## CsRu2P2 [I4/mmm]
r2SCAN results
plasma energy in r2SCAN: 3.15 eV
resistivity at 300 K of a square wire 8 nm wide in r2SCAN: 29.0 μΩ cm
phonon-limited resistivity at 77 K by Ziman's formula in r2SCAN: 2.44 μΩ cm
rise of the phonon-limited resistivity with temperature at 300 K in r2SCAN: 0.40 % per K
Drude lifetime of the electrons at 300 K: 21.8 fs
ratio of the highest to the lowest resistivity by direction in r2SCAN: 12.91

## ZrTiAs [I4/mmm]
r2SCAN results
plasma energy in r2SCAN: 3.56 eV
resistivity at 300 K of a square wire 8 nm wide in r2SCAN: 31.8 μΩ cm
phonon-limited resistivity at 77 K by Ziman's formula in r2SCAN: 2.18 μΩ cm
rise of the phonon-limited resistivity with temperature at 300 K in r2SCAN: 0.39 % per K
Drude lifetime of the electrons at 300 K in r2SCAN: 19.1 fs
ratio of the highest to the lowest resistivity by direction: 3.88

## Ca2Pd3Au [R-3m]
r2SCAN results
plasma energy in r2SCAN: 4.29 eV
resistivity at 300 K of a square wire 8 nm wide in r2SCAN: 23.1 μΩ cm
phonon-limited resistivity at 77 K by Ziman's formula in r2SCAN: 2.46 μΩ cm
rise of the phonon-limited resistivity with temperature at 300 K in r2SCAN: 0.35 % per K
Drude lifetime of the electrons at 300 K in r2SCAN: 21.4 fs
ratio of the highest to the lowest resistivity by direction: 1.61

## perovskite CaPdH3 [Pm-3m]
r2SCAN results
plasma energy in r2SCAN: 5.76 eV
resistivity at 300 K of a square wire 8 nm wide in r2SCAN: 8.5 μΩ cm
phonon-limited resistivity at 77 K by Ziman's formula in r2SCAN: 0.17 μΩ cm
rise of the phonon-limited resistivity with temperature at 300 K in r2SCAN: 0.78 % per K
Drude lifetime of the electrons at 300 K in r2SCAN: 34.4 fs
ratio of the highest to the lowest resistivity by direction in r2SCAN: 1

## NaPd3Sn2 [P6mm]
r2SCAN results
plasma energy in r2SCAN: 4.54 eV
resistivity at 300 K of a square wire 8 nm wide in r2SCAN: 25.5 μΩ cm
phonon-limited resistivity at 77 K by Ziman's formula in r2SCAN: 6.86 μΩ cm
rise of the phonon-limited resistivity with temperature at 300 K in r2SCAN: 0.35 % per K
Drude lifetime of the electrons at 300 K in r2SCAN: 7.1 fs
ratio of the highest to the lowest resistivity by direction: 4.23

## Y2NiSb4 [P-4m2]
r2SCAN results
plasma energy in r2SCAN: 3.91 eV
resistivity at 300 K of a square wire 8 nm wide in r2SCAN: 37.6 μΩ cm
phonon-limited resistivity at 77 K by Ziman's formula in r2SCAN: 5.48 μΩ cm
rise of the phonon-limited resistivity with temperature at 300 K in r2SCAN: 0.35 % per K
Drude lifetime of the electrons at 300 K in r2SCAN: 10.8 fs
ratio of the highest to the lowest resistivity by direction: 8.00

## lanthanum diiodide (LaI2) [I4/mmm]
r2SCAN results
plasma energy in r2SCAN: 2.35 eV
resistivity at 300 K of a square wire 8 nm wide in r2SCAN: 59.5 μΩ cm
phonon-limited resistivity at 77 K by Ziman's formula in r2SCAN: 13.95 μΩ cm
rise of the phonon-limited resistivity with temperature at 300 K in r2SCAN: 0.34 % per K
Drude lifetime of the electrons at 300 K in r2SCAN: 13.4 fs
ratio of the highest to the lowest resistivity by direction: 24.33

## B2 LuHg
r2SCAN results
plasma energy in r2SCAN: 5.53 eV
resistivity at 300 K of a square wire 8 nm wide in r2SCAN: 28.4 μΩ cm
phonon-limited resistivity at 77 K by Ziman's formula: 4.58 μΩ cm
rise of the phonon-limited resistivity with temperature at 300 K in r2SCAN: 0.34 % per K
Drude lifetime of the electrons at 300 K in r2SCAN: 7.9 fs
ratio of the highest to the lowest resistivity by direction in r2SCAN: 1